Ir4ScCa2Ge3 in P-4m2, #115 by DFT (r2SCAN) => N(EF) including spin-orbit coupling 0.40 per eV per atom
Pt5Be4Zn in P4/mmm by DFT (r2SCAN) => N(EF) including spin-orbit coupling 0.15 per eV per atom, E_coh (SOC) 4.97 eV/atom
GaAu3Ag12 in P4/mmm, #123 by DFT (r2SCAN) => N(EF) including spin-orbit coupling 0.27 per eV per atom
SnPtYb in P-62m, #189 by DFT (r2SCAN) => N(EF) including spin-orbit coupling 1.98 per eV per atom
Y3PdSn3 in C2/m by DFT (r2SCAN) => N(EF) including spin-orbit coupling 0.45 per eV per atom
VPd2Au5 in Pbam by DFT (r2SCAN) => N(EF) including spin-orbit coupling 0.35 per eV per atom
PuUK2Te4 in P2/m, #10 by r2SCAN+rVV10 => N(EF) including spin-orbit coupling 0.35 per eV per atom
Pt6FeV3 in P21/m, #11 by DFT (r2SCAN) => N(EF) including spin-orbit coupling 0.66 per eV per atom, E_coh (SOC) 5.46 eV/atom